* Zr₃GeO₈ (Pmmm): DFT-r2SCAN unit cell volume (12 atoms) 144.7 Å³
* AsS₂ (C2): r2SCAN+D3(BJ) unit cell volume 563.7 Å³, number of atoms in the cell 24, volume per atom 23.49 Å³
* Ag₅Ni₃ (P2/m): r2SCAN+rVV10 unit cell volume 115.1 Å³, number of formula units Z 1
* cubic Mg₂Sn: DFT-PBE unit cell volume 315.6 Å³, number of formula units Z 4
* GaAl₆P₄As₃ (R3m): GFN1-xTB (tight binding) unit cell volume (hexagonal axes, Z = 3) 907.5 Å³
* Hf₄Ru₅Ga (P4/mmm): MACE-MPA-0 (machine-learned potential) unit cell volume 163.8 Å³, number of formula units Z 1
* In₂O (P4/nmm): DFT-r2SCAN unit cell volume (78 atoms) 1645 Å³
* Na₈VP₄ (Fd-3m): DFT-PBE unit cell volume 2414 Å³, number of formula units Z 8, volume per atom 23.21 Å³
* Pb2MnPuO6 (C2/m): r2SCAN+U unit cell volume 285.6 Å³, number of formula units Z 2, volume per atom 14.28 Å³
* GdAgMg₈Hg₂₂Te₃₂ (Cm): r2SCAN+rVV10 unit cell volume 4420 Å³, number of formula units Z 2
* LaCu₃B (Pm-3m): BLYP unit cell volume (5 atoms) 82.09 Å³
* BaRuFeSe6 (P312): DFT (LDA) unit cell volume (9 atoms) 218.9 Å³
* RbCoF₄ (Cmcm): r2SCAN+U unit cell volume 390.0 Å³, number of formula units Z 4
* Y2Fe14B (P42/mnm): PBE+D3 unit cell volume 876.5 Å³, number of formula units Z 4
* RhO(OH) (Pmn2₁): optB86b-vdW unit cell volume (8 atoms) 66.32 Å³
* ordered ZnS₀.₅Te₀.₅ (R3m): vdW-DF-C09 unit cell volume (hexagonal axes, 24 atoms) 580.4 Å³, volume per atom 24.19 Å³